HSE06 + SOC run on Ba3ThSe7 in No. 44, conduction electrons finished: absolute Seebeck coefficient S(T = 900 K) at doping level N = 1e+18 cm⁻³ = -632 μV K⁻¹, absolute Seebeck coefficient S(T = 900 K) at doping level N = 1e+19 cm⁻³ = -433 μV K⁻¹, absolute Seebeck coefficient S(T = 900 K) at doping level N = 1e+20 cm⁻³ = -236 μV K⁻¹, absolute Seebeck coefficient S(T = 900 K) at doping level N = 1e+21 cm⁻³ = -46 μV K⁻¹
r²SCAN + SOC run on Sr2Sb2O2Te3 in C2/m, holes (remark: The undoped crystal's own electrons and holes change the coefficient by 10 μV/K or more up to 10¹⁹ per cm³ at 600 K and up to 10¹⁹ at 900 K, and the second set's often at heavier doping and lower temperature too. Those values hang on the gap, and on giving electrons and holes the same relaxation time. r2SCAN usually makes a gap too narrow. HSE06 gives these bands a gap of 0.53 eV) finished: absolute Seebeck coefficient S(T = 900 K) at doping level N = 1e+20 cm⁻³ = 182 μV K⁻¹
r²SCAN + SOC run on BaYSe2F in P4/mmm, electrons finished: absolute Seebeck coefficient S(T = 900 K) at doping level N = 1e+18 cm⁻³ = -547 μV K⁻¹, absolute Seebeck coefficient S(T = 900 K) at doping level N = 1e+19 cm⁻³ = -351 μV K⁻¹, absolute Seebeck coefficient S(T = 900 K) at doping level N = 1e+20 cm⁻³ = -172 μV K⁻¹
HSE06 + SOC run on Ba3In2O5Se in No. 123, conduction electrons finished: absolute Seebeck coefficient S(T = 900 K) at doping level N = 1e+18 cm⁻³ = -452 μV K⁻¹, absolute Seebeck coefficient S(T = 900 K) at doping level N = 1e+19 cm⁻³ = -258 μV K⁻¹, absolute Seebeck coefficient S(T = 900 K) at doping level N = 1e+20 cm⁻³ = -98 μV K⁻¹
r²SCAN + SOC run on PtP2O7 in P21/c, electrons finished: absolute Seebeck coefficient S(T = 900 K) at doping level N = 1e+18 cm⁻³ = -726 μV K⁻¹, absolute Seebeck coefficient S(T = 900 K) at doping level N = 1e+19 cm⁻³ = -528 μV K⁻¹, absolute Seebeck coefficient S(T = 900 K) at doping level N = 1e+20 cm⁻³ = -332 μV K⁻¹, absolute Seebeck coefficient S(T = 900 K) at doping level N = 1e+21 cm⁻³ = -158 μV K⁻¹
HSE06 + SOC run on AlVO4 in No. 20, conduction electrons finished: absolute Seebeck coefficient S(T = 900 K) at doping level N = 1e+18 cm⁻³ = -839 μV K⁻¹, absolute Seebeck coefficient S(T = 900 K) at doping level N = 1e+19 cm⁻³ = -641 μV K⁻¹, absolute Seebeck coefficient S(T = 900 K) at doping level N = 1e+20 cm⁻³ = -442 μV K⁻¹, absolute Seebeck coefficient S(T = 900 K) at doping level N = 1e+21 cm⁻³ = -244 μV K⁻¹
HSE06 + SOC run on CaAu2(SO4)4 in No. 12, holes (remark: The holes are so heavy that they may hop rather than move in bands, which the calculation assumes) finished: absolute Seebeck coefficient S(T = 900 K) at doping level N = 1e+18 cm⁻³ = 824 μV K⁻¹, absolute Seebeck coefficient S(T = 900 K) at doping level N = 1e+19 cm⁻³ = 626 μV K⁻¹, absolute Seebeck coefficient S(T = 900 K) at doping level N = 1e+20 cm⁻³ = 427 μV K⁻¹, absolute Seebeck coefficient S(T = 900 K) at doping level N = 1e+21 cm⁻³ = 226 μV K⁻¹
HSE06 + SOC run on MgTe2O5 in No. 60, conduction electrons finished: absolute Seebeck coefficient S(T = 900 K) at doping level N = 1e+18 cm⁻³ = -699 μV K⁻¹, absolute Seebeck coefficient S(T = 900 K) at doping level N = 1e+19 cm⁻³ = -501 μV K⁻¹, absolute Seebeck coefficient S(T = 900 K) at doping level N = 1e+20 cm⁻³ = -306 μV K⁻¹, absolute Seebeck coefficient S(T = 900 K) at doping level N = 1e+21 cm⁻³ = -130 μV K⁻¹
HSE06 + SOC run on C2H5KN3O4PS in No. 2, holes (remark: The holes are so heavy that they may hop rather than move in bands, which the calculation assumes) finished: absolute Seebeck coefficient S(T = 900 K) at doping level N = 1e+18 cm⁻³ = 822 μV K⁻¹, absolute Seebeck coefficient S(T = 900 K) at doping level N = 1e+19 cm⁻³ = 623 μV K⁻¹, absolute Seebeck coefficient S(T = 900 K) at doping level N = 1e+20 cm⁻³ = 425 μV K⁻¹, absolute Seebeck coefficient S(T = 900 K) at doping level N = 1e+21 cm⁻³ = 224 μV K⁻¹
r²SCAN + SOC run on Li2B2Se5 in C2/c, holes finished: absolute Seebeck coefficient S(T = 900 K) at doping level N = 1e+18 cm⁻³ = 740 μV K⁻¹, absolute Seebeck coefficient S(T = 900 K) at doping level N = 1e+19 cm⁻³ = 542 μV K⁻¹, absolute Seebeck coefficient S(T = 900 K) at doping level N = 1e+20 cm⁻³ = 348 μV K⁻¹, absolute Seebeck coefficient S(T = 900 K) at doping level N = 1e+21 cm⁻³ = 171 μV K⁻¹
HSE06 + SOC run on HgMoO4 in C2/c, holes finished: absolute Seebeck coefficient S(T = 900 K) at doping level N = 1e+18 cm⁻³ = 761 μV K⁻¹, absolute Seebeck coefficient S(T = 900 K) at doping level N = 1e+19 cm⁻³ = 563 μV K⁻¹, absolute Seebeck coefficient S(T = 900 K) at doping level N = 1e+20 cm⁻³ = 366 μV K⁻¹, absolute Seebeck coefficient S(T = 900 K) at doping level N = 1e+21 cm⁻³ = 176 μV K⁻¹
HSE06 + SOC run on high tridymite (SiO2), holes finished: absolute Seebeck coefficient S(T = 900 K) at doping level N = 1e+18 cm⁻³ = 841 μV K⁻¹, absolute Seebeck coefficient S(T = 900 K) at doping level N = 1e+19 cm⁻³ = 643 μV K⁻¹, absolute Seebeck coefficient S(T = 900 K) at doping level N = 1e+20 cm⁻³ = 444 μV K⁻¹, absolute Seebeck coefficient S(T = 900 K) at doping level N = 1e+21 cm⁻³ = 245 μV K⁻¹
HSE06 + SOC run on Ba2MgP2 in No. 72, conduction electrons finished: absolute Seebeck coefficient S(T = 900 K) at doping level N = 1e+18 cm⁻³ = -550 μV K⁻¹, absolute Seebeck coefficient S(T = 900 K) at doping level N = 1e+19 cm⁻³ = -355 μV K⁻¹, absolute Seebeck coefficient S(T = 900 K) at doping level N = 1e+20 cm⁻³ = -185 μV K⁻¹, absolute Seebeck coefficient S(T = 900 K) at doping level N = 1e+21 cm⁻³ = -100 μV K⁻¹
HSE06 + SOC run on BaTa2O6 in No. 162, holes finished: absolute Seebeck coefficient S(T = 900 K) at doping level N = 1e+18 cm⁻³ = 727 μV K⁻¹, absolute Seebeck coefficient S(T = 900 K) at doping level N = 1e+19 cm⁻³ = 530 μV K⁻¹, absolute Seebeck coefficient S(T = 900 K) at doping level N = 1e+20 cm⁻³ = 338 μV K⁻¹, absolute Seebeck coefficient S(T = 900 K) at doping level N = 1e+21 cm⁻³ = 180 μV K⁻¹
HSE06 + SOC run on BeGeN2 in No. 33, holes finished: absolute Seebeck coefficient S(T = 900 K) at doping level N = 1e+18 cm⁻³ = 753 μV K⁻¹, absolute Seebeck coefficient S(T = 900 K) at doping level N = 1e+19 cm⁻³ = 555 μV K⁻¹, absolute Seebeck coefficient S(T = 900 K) at doping level N = 1e+20 cm⁻³ = 359 μV K⁻¹, absolute Seebeck coefficient S(T = 900 K) at doping level N = 1e+21 cm⁻³ = 176 μV K⁻¹
r²SCAN + SOC run on zinc blende CdSe in No. 216, holes (remark: The undoped crystal's own electrons and holes change the coefficient by 10 μV/K or more up to 10¹⁸ per cm³ at 900 K, and the second set's often at heavier doping and lower temperature too. Those values hang on the gap, and on giving electrons and holes the same relaxation time. r2SCAN usually makes a gap too narrow. HSE06 gives these bands a gap of 1.39 eV) finished: absolute Seebeck coefficient S(T = 900 K) at doping level N = 1e+18 cm⁻³ = 640 μV K⁻¹, absolute Seebeck coefficient S(T = 900 K) at doping level N = 1e+19 cm⁻³ = 484 μV K⁻¹, absolute Seebeck coefficient S(T = 900 K) at doping level N = 1e+20 cm⁻³ = 292 μV K⁻¹, absolute Seebeck coefficient S(T = 900 K) at doping level N = 1e+21 cm⁻³ = 140 μV K⁻¹
HSE06 + SOC run on Cu2SiO3 in Cmc21, holes finished: absolute Seebeck coefficient S(T = 900 K) at doping level N = 1e+18 cm⁻³ = 810 μV K⁻¹, absolute Seebeck coefficient S(T = 900 K) at doping level N = 1e+19 cm⁻³ = 612 μV K⁻¹, absolute Seebeck coefficient S(T = 900 K) at doping level N = 1e+20 cm⁻³ = 416 μV K⁻¹, absolute Seebeck coefficient S(T = 900 K) at doping level N = 1e+21 cm⁻³ = 232 μV K⁻¹
HSE06 + SOC run on AlWO4 in No. 12, holes (remark: The holes are so heavy that they may hop rather than move in bands, which the calculation assumes) finished: absolute Seebeck coefficient S(T = 900 K) at doping level N = 1e+18 cm⁻³ = 840 μV K⁻¹, absolute Seebeck coefficient S(T = 900 K) at doping level N = 1e+19 cm⁻³ = 642 μV K⁻¹, absolute Seebeck coefficient S(T = 900 K) at doping level N = 1e+20 cm⁻³ = 443 μV K⁻¹, absolute Seebeck coefficient S(T = 900 K) at doping level N = 1e+21 cm⁻³ = 240 μV K⁻¹
HSE06 + SOC run on Ba2CaB6O12 in No. 148, conduction electrons finished: absolute Seebeck coefficient S(T = 900 K) at doping level N = 1e+18 cm⁻³ = -564 μV K⁻¹, absolute Seebeck coefficient S(T = 900 K) at doping level N = 1e+19 cm⁻³ = -367 μV K⁻¹, absolute Seebeck coefficient S(T = 900 K) at doping level N = 1e+20 cm⁻³ = -181 μV K⁻¹
r²SCAN + SOC run on La4N2Te2S in C2/m, electrons (remark: The undoped crystal's own electrons and holes change the coefficient by 10 μV/K or more up to 10¹⁹ per cm³ at 900 K, and the second set's often at heavier doping and lower temperature too. Those values hang on the gap, and on giving electrons and holes the same relaxation time. r2SCAN usually makes a gap too narrow. HSE06 gives these bands a gap of 1.10 eV) finished: absolute Seebeck coefficient S(T = 900 K) at doping level N = 1e+18 cm⁻³ = -198 μV K⁻¹, absolute Seebeck coefficient S(T = 900 K) at doping level N = 1e+19 cm⁻³ = -435 μV K⁻¹, absolute Seebeck coefficient S(T = 900 K) at doping level N = 1e+20 cm⁻³ = -259 μV K⁻¹, absolute Seebeck coefficient S(T = 900 K) at doping level N = 1e+21 cm⁻³ = -77 μV K⁻¹
HSE06 + SOC run on ordered CuIn0.5Al0.5Se0.5S1.5 in No. 1, conduction electrons finished: absolute Seebeck coefficient S(T = 900 K) at doping level N = 1e+18 cm⁻³ = -437 μV K⁻¹, absolute Seebeck coefficient S(T = 900 K) at doping level N = 1e+19 cm⁻³ = -245 μV K⁻¹, absolute Seebeck coefficient S(T = 900 K) at doping level N = 1e+20 cm⁻³ = -94 μV K⁻¹
r²SCAN + SOC run on Rh2O3(III)-type In2O3, holes (remark: The holes are so heavy that they may hop rather than move in bands, which the calculation assumes) finished: absolute Seebeck coefficient S(T = 900 K) at doping level N = 1e+18 cm⁻³ = 916 μV K⁻¹, absolute Seebeck coefficient S(T = 900 K) at doping level N = 1e+19 cm⁻³ = 722 μV K⁻¹, absolute Seebeck coefficient S(T = 900 K) at doping level N = 1e+20 cm⁻³ = 524 μV K⁻¹, absolute Seebeck coefficient S(T = 900 K) at doping level N = 1e+21 cm⁻³ = 326 μV K⁻¹
HSE06 + SOC run on CsLaCdTe3 in No. 63, holes finished: absolute Seebeck coefficient S(T = 900 K) at doping level N = 1e+18 cm⁻³ = 651 μV K⁻¹, absolute Seebeck coefficient S(T = 900 K) at doping level N = 1e+19 cm⁻³ = 454 μV K⁻¹, absolute Seebeck coefficient S(T = 900 K) at doping level N = 1e+20 cm⁻³ = 262 μV K⁻¹, absolute Seebeck coefficient S(T = 900 K) at doping level N = 1e+21 cm⁻³ = 100 μV K⁻¹
HSE06 + SOC run on Sc2Pt3Si2 in No. 55, conduction electrons finished: absolute Seebeck coefficient S(T = 900 K) at doping level N = 1e+18 cm⁻³ = 21 μV K⁻¹, absolute Seebeck coefficient S(T = 900 K) at doping level N = 1e+19 cm⁻³ = 21 μV K⁻¹, absolute Seebeck coefficient S(T = 900 K) at doping level N = 1e+20 cm⁻³ = 19 μV K⁻¹, absolute Seebeck coefficient S(T = 900 K) at doping level N = 1e+21 cm⁻³ = -9 μV K⁻¹
r²SCAN + SOC run on CsLi2(NH2)3 in No. 63, holes finished: absolute Seebeck coefficient S(T = 900 K) at doping level N = 1e+18 cm⁻³ = 735 μV K⁻¹, absolute Seebeck coefficient S(T = 900 K) at doping level N = 1e+19 cm⁻³ = 537 μV K⁻¹, absolute Seebeck coefficient S(T = 900 K) at doping level N = 1e+20 cm⁻³ = 340 μV K⁻¹, absolute Seebeck coefficient S(T = 900 K) at doping level N = 1e+21 cm⁻³ = 154 μV K⁻¹
r²SCAN + SOC run on BiB4O6(OH)3 in No. 2, holes finished: absolute Seebeck coefficient S(T = 900 K) at doping level N = 1e+18 cm⁻³ = 768 μV K⁻¹, absolute Seebeck coefficient S(T = 900 K) at doping level N = 1e+19 cm⁻³ = 569 μV K⁻¹, absolute Seebeck coefficient S(T = 900 K) at doping level N = 1e+20 cm⁻³ = 371 μV K⁻¹, absolute Seebeck coefficient S(T = 900 K) at doping level N = 1e+21 cm⁻³ = 172 μV K⁻¹
HSE06 + SOC run on orthorhombic Ca3AsN, conduction electrons finished: absolute Seebeck coefficient S(T = 900 K) at doping level N = 1e+18 cm⁻³ = -599 μV K⁻¹, absolute Seebeck coefficient S(T = 900 K) at doping level N = 1e+19 cm⁻³ = -402 μV K⁻¹, absolute Seebeck coefficient S(T = 900 K) at doping level N = 1e+20 cm⁻³ = -213 μV K⁻¹, absolute Seebeck coefficient S(T = 900 K) at doping level N = 1e+21 cm⁻³ = -73 μV K⁻¹
r²SCAN + SOC run on Ca3Ti2O7 in I4/mmm, holes finished: absolute Seebeck coefficient S(T = 900 K) at doping level N = 1e+18 cm⁻³ = 792 μV K⁻¹, absolute Seebeck coefficient S(T = 900 K) at doping level N = 1e+19 cm⁻³ = 594 μV K⁻¹, absolute Seebeck coefficient S(T = 900 K) at doping level N = 1e+20 cm⁻³ = 398 μV K⁻¹, absolute Seebeck coefficient S(T = 900 K) at doping level N = 1e+21 cm⁻³ = 216 μV K⁻¹
HSE06 + SOC run on Mg6HfO8 in No. 225, holes finished: absolute Seebeck coefficient S(T = 900 K) at doping level N = 1e+18 cm⁻³ = 859 μV K⁻¹, absolute Seebeck coefficient S(T = 900 K) at doping level N = 1e+19 cm⁻³ = 660 μV K⁻¹, absolute Seebeck coefficient S(T = 900 K) at doping level N = 1e+20 cm⁻³ = 462 μV K⁻¹, absolute Seebeck coefficient S(T = 900 K) at doping level N = 1e+21 cm⁻³ = 263 μV K⁻¹
HSE06 + SOC run on inverse spinel Zn2SnO4 in Imma, holes finished: absolute Seebeck coefficient S(T = 900 K) at doping level N = 1e+18 cm⁻³ = 796 μV K⁻¹, absolute Seebeck coefficient S(T = 900 K) at doping level N = 1e+19 cm⁻³ = 597 μV K⁻¹, absolute Seebeck coefficient S(T = 900 K) at doping level N = 1e+20 cm⁻³ = 398 μV K⁻¹, absolute Seebeck coefficient S(T = 900 K) at doping level N = 1e+21 cm⁻³ = 196 μV K⁻¹
HSE06 + SOC run on ZrTi2Ni4Sb4 in No. 121, conduction electrons finished: absolute Seebeck coefficient S(T = 900 K) at doping level N = 1e+18 cm⁻³ = -262 μV K⁻¹, absolute Seebeck coefficient S(T = 900 K) at doping level N = 1e+19 cm⁻³ = -490 μV K⁻¹, absolute Seebeck coefficient S(T = 900 K) at doping level N = 1e+20 cm⁻³ = -315 μV K⁻¹, absolute Seebeck coefficient S(T = 900 K) at doping level N = 1e+21 cm⁻³ = -141 μV K⁻¹
r²SCAN + SOC run on cubic double perovskite Ba2MgWO6, holes finished: absolute Seebeck coefficient S(T = 900 K) at doping level N = 1e+18 cm⁻³ = 860 μV K⁻¹, absolute Seebeck coefficient S(T = 900 K) at doping level N = 1e+19 cm⁻³ = 662 μV K⁻¹, absolute Seebeck coefficient S(T = 900 K) at doping level N = 1e+20 cm⁻³ = 464 μV K⁻¹, absolute Seebeck coefficient S(T = 900 K) at doping level N = 1e+21 cm⁻³ = 266 μV K⁻¹